Ni2AuAl4 intermetallic (#166) (on the lattice of Ni2CuAl4) was studied in SOGGA, where its DOS within ~0.2 eV of E_F equals 0.452 states/eV per atom.
Within r2SCAN+rVV10, AgZn2O(BO3) (#14) is found to have a shear modulus of 24 GPa and an E of 66 GPa.
Within HSE06 with r2SCAN's spin-orbit shift, monolayer MoxW1−xSe2 (x = 0.25) stacked on monolayer MoSeTe is found to have a computed band gap of MoSeTe of 1.59 eV and a computed band gap of Mo0.25W0.75Se2 of 1.74 eV.
Sr3MgO (strontium magnesium oxide) (#221) was studied in r2SCAN+rVV10, where its B_0 equals 35 GPa.
Within HSE06 + spin-orbit coupling, the ZnxCd1−xTe (x = 0.125)/Hg0.3125Mg0.6875S0.125Te0.875 interface grown on Zn0.25Cd0.75Te(001) is found to have a CBO (Hg0.3125Mg0.6875S0.125Te0.875 − Zn0.125Cd0.875Te) of -0.0586 eV, a VBO (Zn0.125Cd0.875Te − Hg0.3125Mg0.6875S0.125Te0.875) of 0.292 eV, a computed band gap of Zn0.125Cd0.875Te of 1.30 eV and a computed band gap of Hg0.3125Mg0.6875S0.125Te0.875 of 1.54 eV.
Within r2SCAN+rVV10, PdS2 (C2/m) (no spin) is found to have an E_form of -0.3 eV atom⁻¹. When PdS2 (Pbca) is measured, the formation enthalpy is -81.2 kJ/mol, or -0.281 eV/atom (298 K).
PbAs2S4 (#166) was studied in DFT (LDA), where its orientationally averaged effective hole mass (harmonic average) equals 0.229 m₀, its Voigt–Reuss–Hill shear modulus equals 37.87 GPa, its Young's modulus (Voigt–Reuss–Hill average) equals 92.56 GPa, its elastic stiffness coefficient c11 equals 123.8 GPa and its elastic stiffness coefficient c12 equals 32.61 GPa.
Ca2AlTaO6 (calcium aluminum tantalum oxide) (#14) was studied in r2SCAN shifted to the HSE06 gap, where its threshold energy for direct absorption of 1 per micrometer equals 6.03 eV, its computed blueshift of the absorption onset from the bandgap equals 0.15 eV, its threshold energy for direct absorption of 10 per micrometer equals 6.19 eV, its 589 nm absorption coefficient due to k-conserving transitions equals 0.00 per μm and its ideal solar cell efficiency η (thickness L = 0.5 μm, direct absorption) equals 0.0 %.
Within r2SCAN+rVV10, BaAg2SiSe2S2 (#5) is found to have a specific heat capacity at constant volume c_V (T = 298 K) of 0.305 J/(g K).
Within DFT-r2SCAN, BaPm2PdO5 (barium promethium palladium oxide) (#127) is found to have an average volume per atom of 15 Å³/atom.
Within r2SCAN+rVV10, C13H21BrN2O (#2) is found to have an E_form of -0.2 eV atom⁻¹.
SnTe3 (tin telluride) (#129) was studied in DFT-r2SCAN, where its average volume per atom equals 32 Å³/atom.